First-principles data

tetragonal Hf3Ge2 [P4/mbm, No. 127]; DFT-r2SCAN; resistivity rise at 300 K: 0.35 % per K; resistivity at 77 K: 8.0 μΩ cm; resistivity of 8nm wire along best of three axes at 300 K: 55 μΩ cm; current weighted mean free path at 300 K: 4.1 nm; Drude lifetime at 300 K: 9.2 fs; electronic thermal conductivity by Wiedemann Franz at 300 K: 16 W/(m K)
V6RhNi [Pm-3]; r2SCAN+SOC; volume: 12.9 Å³/atom
orthorhombic TlMnCl3 [Pnma, No. 62], (010) facet; DFT-r2SCAN; surface energy: 0.23 J/m2
orthorhombic V17Mn3Si12 [Amm2, No. 38]; DFT-r2SCAN; resistivity times mean free path along worst axis: 32.8 ×10⁻¹⁶ Ω m²; spin polarisation of current: -10 %
orthorhombic Cr2FeAl [Pmmm, No. 47], -2.4% biaxial strain in the (001) plane; DFT-PBEsol (remark: without LO-TO splitting); highest zone-center phonon frequency: 462 cm-1
rhombohedral Mg2HfTiN4 [R-3m, No. 166], (01-18) facet; DFT-r2SCAN; surface ionization energy: 4.24 eV
cubic Mg4SiGeO8 [F-43m, No. 216], -0.75% biaxial strain in the (001) plane; DFT-PBEsol; volume: 9.7 Å³/atom
monoclinic Ga2O3; r2SCAN+rVV10; calculated band gap: 3.05 eV; vs measured: band gap 4.85 eV (300 K)
tetragonal Ti5Nb2Au [I4/mmm, No. 139]; DFT-r2SCAN; bulk modulus: 135 GPa
triclinic C26H30Cl2F2N4O2Pd [P-1, No. 2]; r2SCAN+rVV10; electrons per atom (filled shells, C 2p): 2.7; band centre from the valence band top (filled shells, C 2p): -4.93 eV; electrons per atom (filled shells, O 2p): 4.6; band centre from the valence band top (filled shells, O 2p): -3.30 eV; electrons per atom (filled shells, Cl 3p): 5.5; band centre from the valence band top (filled shells, Cl 3p): -1.67 eV
tetragonal Ag2WS4 [P-42m, No. 111]; r2SCAN+rVV10; quadrupole coupling size (S): 5.92 MHz; highest NQR line (S): 3.21 MHz
hexagonal CaGa2As2 [P63/mmc, No. 194], missing Ga atom, in the growth that favours it most; r2SCAN with HSE06 band edges (remark: further charges may be stable); formation energy with Fermi level at valence band top (charge -3): 1.50 eV
monoclinic VF3·2H2O [P21/c, No. 14]; r2SCAN+U+rVV10; electron density of states mass: 22 m_e; effective density of conduction states at 300 K: 2.5e+21 per cm³; distance to the next conduction band of its spin: 0.04 eV; hole density of states mass: 21 m_e; effective density of valence states at 300 K: 2.4e+21 per cm³; distance to the next valence band of its spin: 0.09 eV
C9H13EuN4O9 [P-1]; r2SCAN+rVV10; elastic constant (C11): 39.3 GPa; elastic constant (C12): 27.0 GPa; elastic constant (C13): 25.3 GPa; elastic constant (C22): 79.1 GPa; elastic constant (C23): 21.1 GPa; elastic constant (C33): 70.1 GPa
rhombohedral YOF (01-12) contacted by tetragonal Mo3B2 (100); r2SCAN+rVV10 with HSE06 band edges (remark: this method failed a lab check: a barrier's change between two metals on one substrate); electron barrier: 2.16 eV; hole barrier: 4.50 eV
cubic MnV2O4; DFT-r2SCAN (remark: the magnetic order is undecided); magnetisation: 0.46 T; vs measured: saturation moment per atom 0.3 μB (spinel, 4.2 K)